Q: What does r2SCAN give for Hf1 K3 S6 Y2 (space group C2/m)?
A: The absorption cross section per unit volume of a small sphere in water from 400 to 700 nm is 1.7 μm²/μm³ and the absorption cross section per unit volume of a small sphere in water from 700 to 1350 nm is 5.7 μm²/μm³.

Task: estimate the r2SCAN result for In1 Mg1 Ni1 Pt1 (space group F4̄3m).
Answer: absorption cross section per unit volume of a small sphere in water from 400 to 700 nm 21 μm²/μm³ and absorption cross section per unit volume of a small sphere in water from 700 to 1350 nm 7.4 μm²/μm³

Q: What does r2SCAN+rVV10 give for P1 Te2 Zr2 (space group R3̄m)?
A: The absorption cross section per unit volume of a small sphere in water from 400 to 700 nm is 10 μm²/μm³ and the absorption cross section per unit volume of a small sphere in water from 700 to 1350 nm is 8.5 μm²/μm³.

Q: What does r2SCAN give for Au5 Cu3 (space group P4/mmm)?
A: The absorption cross section per unit volume of a small sphere in water from 400 to 700 nm is 29 μm²/μm³ and the absorption cross section per unit volume of a small sphere in water from 700 to 1350 nm is 1.4 μm²/μm³.

Q: What does r2SCAN+rVV10 give for ordered InTe₀.₅Se₀.₅ (space group I4₁/amd)?
A: The absorption cross section per unit volume of a small sphere in water from 400 to 700 nm is 9.4 μm²/μm³ and the absorption cross section per unit volume of a small sphere in water from 700 to 1350 nm is 18 μm²/μm³.

Task: estimate the r2SCAN result for Ge1 N2 Sb1 Ti4 (space group P6̄m2).
Answer: absorption cross section per unit volume of a small sphere in water from 400 to 700 nm 17 μm²/μm³ and absorption cross section per unit volume of a small sphere in water from 700 to 1350 nm 5.3 μm²/μm³

Task: estimate the r2SCAN result for As2 Ca1 Ni1 (space group P4/nmm).
Answer: absorption cross section per unit volume of a small sphere in water from 400 to 700 nm 26 μm²/μm³ and absorption cross section per unit volume of a small sphere in water from 700 to 1350 nm 4.2 μm²/μm³

Task: estimate the r2SCAN result for Al2 La1 Pd1 (space group Cmcm).
Answer: absorption cross section per unit volume of a small sphere in water from 400 to 700 nm 26 μm²/μm³ and absorption cross section per unit volume of a small sphere in water from 700 to 1350 nm 5.9 μm²/μm³